First-principles data

Task: estimate the r2SCAN meta-GGA result for Ba5SrMg2Si4O16 (space group C2).
Answer: density ρ 5.01 g/cc, energy relative to competing phases 25 meV/atom and cohesive energy (E_coh) 6.04 eV per atom

Task: estimate the r2SCAN+rVV10 result for ScPaTe4 (space group P2/m).
Answer: m_dh* 2.4 m0, effective density of states for holes at room temperature 9.1e+19 per cm³ and ΔE(VB1–VB2) 0.23 eV

Q: What does HSE06 hybrid DFT give for BaAu2SiS3Se (space group C2) (ordered C2 structure with 40% unlike-atom pairs)?
A: The calculated bandgap energy is 1.9 eV.

Q: What does r2SCAN meta-GGA give for YMg2Ni2 (space group I4/mmm)?
A: The N(E_F) is 0.62 per eV per atom.

Task: estimate the DFT (PBEsol) result for YTiPt4Al2 (space group P-6m2) (at the lattice parameters of YScPt4Al2).
Answer: density of states N(E) averaged over approximately E_F ± 0.2 eV 0.664 states/eV per atom

Task: estimate the r2SCAN+SOC result for conduction electrons in Li5NBr2 (space group Immm).
Answer: Seebeck coefficient at 600 K and a carrier concentration of 1e+18 cm⁻³ -459 μV K⁻¹, Seebeck coefficient at 600 K and a carrier concentration of 1e+19 cm⁻³ -265 μV K⁻¹ and Seebeck coefficient at 600 K and a carrier concentration of 1e+20 cm⁻³ -103 μV K⁻¹

Task: estimate the r2SCAN+U result for Sn2VF6 (space group C2/c).
Answer: hull distance 90 meV/atom, density ρ 4.81 g/cc and formation energy E_f calculated with spin–orbit coupling (SOC) -2.532 eV per atom

Q: What does r2SCAN+rVV10 give for lanthanum fluoride selenide (10-10) [P63/mmc]/zinc selenide (110) [F-43m]?
A: The interface separation energy is 0.36 J m⁻², the smallest cross-interface atomic separation is 1.95 Å and the interface dipole (ID) is -0.65 eV.